MgGa2Te4 (I-4) | r2SCAN+rVV10 | cell volume: 446.7 Å³ | number of atoms in the cell: 14
Cu2GeS3 (Cmc21) | DFT-PBEsol | volume of the unit cell (Z = 4): 429.9 Å³